Simulation summary

Compound  Symmetry  Theory  Result
BaAg2Pb2  I4/mmm  r2SCAN-L  cell volume 295.5 Å³; number of atoms in the cell 10
siderite (iron(II) carbonate)  -  PBE  cell volume V (hexagonal axes) 297.9 Å³; number of formula units Z 6
La2PdGa3  Fmmm  PBEsol  volume of the conventional unit cell 1077 Å³; number of formula units Z 8; volume per atom 22.44 Å³
TiV5W6  Immm  PET-OMAD-S (machine-learned potential)  volume of the unit cell 345.7 Å³; number of formula units Z 2; volume per atom 14.40 Å³